Within G₀W₀@r2SCAN, AgZn2GaS4 (I-42m) is found to have a calculated Eg^QP (G₀W₀) of 2.97 eV.